r2SCAN predicts that Hf2KSe6 [Immm] has a volume of the unit cell (18 atoms) of 443.9 Å³.
r2SCAN predicts that Ga4Zr10Sc2C7Br [R-3m] has a volume of the unit cell (hexagonal axes, 72 atoms) of 1177 Å³.
LDA predicts that fluorite-type SrCl2 has a volume of the unit cell (12 atoms) of 313.7 Å³ and a volume per atom of 26.14 Å³.
r2SCAN gives InAl2P2N [Imm2] a volume of the unit cell (12 atoms) of 219.1 Å³.
r²SCAN+rVV10 predicts that BeB5Se [C2/m] has a volume of the unit cell (28 atoms) of 272.2 Å³.
PBEsol+D3(BJ) gives ordered Mg0.5Cd0.5S0.5Te0.5 [P3m1] a volume of the unit cell (4 atoms) of 110.4 Å³ and a volume per atom of 27.61 Å³.
r2SCAN gives Ca7ZnHf12O32 [Cm] a volume of the unit cell (104 atoms) of 1461 Å³ and a volume per atom of 14.05 Å³.
r2SCAN predicts that ordered Ta0.5Nb0.5As [Imm2] has a volume of the unit cell of 139.9 Å³ and a number of atoms in the cell of 8.
r²SCAN+rVV10 gives Sn3BO3F3 [R3] a volume of the unit cell (hexagonal axes, 30 atoms) of 467.7 Å³.
PBE gives Ta2SiGe [Immm] a volume of the unit cell of 131.6 Å³, a number of atoms in the cell of 8 and a volume per atom of 16.44 Å³.
r²SCAN+rVV10 gives FeCuSe2 [Pna21] a volume of the unit cell (Z = 4) of 333.4 Å³ and a volume per atom of 20.84 Å³.
HSE06 gives MgCd4S4Se [R3m] a volume of the unit cell (hexagonal axes) of 767.7 Å³ and a number of formula units Z of 3.
vdW-DF2 gives HgCu2SiTeS3 [Cm] a volume of the unit cell (Z = 2) of 385.7 Å³.
r2SCAN gives Rh3Ni3GeAs3 [P-6m2] a volume of the unit cell (10 atoms) of 151.2 Å³.
r²SCAN+rVV10 predicts that 1T-ZrSe2 has a volume of the unit cell (3 atoms) of 76.86 Å³.
r²SCAN+rVV10 predicts that SnFeMn2 [F-43m] has a volume of the unit cell (Z = 4) of 234.6 Å³.
r2SCAN predicts that SrSbO3 [C2/m] has a volume of the unit cell of 286.6 Å³ and a number of atoms in the cell of 20.
SevenNet-l3i5 (machine-learned potential) gives AuAsO2 [P21/m] (remark: doubtful: it relaxed to a cell whose proportions differ from the given one's by over 8%) a volume of the unit cell (Z = 2) of 131.6 Å³.
r²SCAN+rVV10 gives TlLa3O [Pm-3m] a volume of the unit cell of 129.2 Å³ and a number of atoms in the cell of 5.
PW91 gives ordered NiS0.5Se0.5 [P3m1] a volume of the unit cell (4 atoms) of 70.01 Å³ and a volume per atom of 17.50 Å³.
PBEsol predicts that Pt6MnMg5 [Immm] has a volume of the unit cell of 363.6 Å³ and a number of atoms in the cell of 24.
PBE gives Ga2Ti2CeSb [P4mm] a volume of the unit cell of 129.7 Å³ and a number of formula units Z of 1.
HSE06 gives beta-TiLi2O3 [C2/c] a volume of the unit cell of 420.5 Å³ and a number of formula units Z of 8.
LDA predicts that SnCsAs [P63mc] has a volume of the unit cell (Z = 2) of 201.2 Å³ and a volume per atom of 33.54 Å³.